[r2SCAN+rVV10] Cu5I13Ti2 [P1]: cell volume V (Z = 1) = 615.6 Å³
[PBEsol] ordered Ga0.4Al0.6Sb [C2]: cell volume V = 578.5 Å³, number of atoms in the cell = 20
[PET-OMAD-S (machine-learned potential)] Na6SiTe [Pmmm]: cell volume V (Z = 1) = 297.8 Å³
[r²SCAN] Mg2Ni7P4 [Pmn2_1]: cell volume V = 321.9 Å³, number of atoms in the cell = 26
[PBE] MoN2Zr [P-6m2]: cell volume V (4 atoms) = 44.16 Å³
[r2SCAN+U] MgO5Ti2 [C2/c]: cell volume V = 337.6 Å³, number of formula units Z = 4
[PET-OMat-S (machine-learned potential)] C2InMgSc4 [P-6m2]: cell volume V = 153.3 Å³, number of atoms in the cell = 8
[r²SCAN] Li5AlO4 [Pmmn]: cell volume V = 184.0 Å³, number of formula units Z = 2
[HSE03] HfSiTa [P4/mbm]: cell volume V (Z = 4) = 206.5 Å³
[RPBE] Ag2RbS4Sb [P3_221] (remark: it relaxed far from the starting structure): cell volume V = 792.5 Å³, number of formula units Z = 3, volume per atom = 33.02 Å³
[PBEsol] AgGa2Pt2 [P-3m1]: cell volume V (Z = 1) = 84.44 Å³
[PBE] KLaSn2O6 [P4/mmm]: cell volume V (10 atoms) = 138.5 Å³